r2SCAN predicts that tetragonal Ba1 In4 [I4/mmm] has a plasma frequency ω_p of 3.9 eV, an rms electron speed at E_F of 0.93 ×10⁶ m/s, a spin-summed density of states at the Fermi energy of 0.20 per eV per atom, an electron-phonon interaction constant λ_el-ph of 0.31, an electron–phonon transport coupling constant λ_tr of 0.35 and a median phonon energy weighted by α_tr²F(ω)/ω of 5.5 meV.